Compound  Symmetry  Theory  Result
Sr2PaNpO6  P2_1/c  r²SCAN+U  Np-projected spin moment magnitude from a calculation with spin-orbit coupling 3.25 μ_B; total spin magnetic moment with spin-orbit coupling 3.86 μB per formula unit
PaCBr  C2/m  r²SCAN+rVV10  Pa-projected spin moment magnitude from a calculation with spin-orbit coupling 0.35 μ_B
HfTiMnFe  P4mm  DFT (r2SCAN)  Hf-projected spin moment magnitude from a calculation with spin-orbit coupling 0.45 μ_B; Ti-projected spin moment magnitude from a calculation with spin-orbit coupling 0.94 μ_B; Mn-projected spin moment magnitude from a calculation with spin-orbit coupling 3.20 μ_B; Fe-projected spin moment magnitude from a calculation with spin-orbit coupling 1.87 μ_B; total spin magnetic moment with spin-orbit coupling 2.75 μB per formula unit
Tl2Co3AcF12  R-3  r²SCAN+U  Co-projected spin moment magnitude from a calculation with spin-orbit coupling 2.82 μ_B; total spin magnetic moment with spin-orbit coupling 9.99 μB per formula unit